Compound & Space group & Functional & E_form [eV atom⁻¹] \\
\hline
Co₂SeS & P3̄m1, #164 & MACE-MPA-0 (machine-learned potential) & -0.18 \\
Mo₅V₃ & P4/mmm, #123 & RPA@r2SCAN & -0.11 \\
K2AlOHF5 & P2 & DFT (r2SCAN) & -2.91 \\
RbCuUS4 & P-1 & DFT (r2SCAN) & -1.25 \\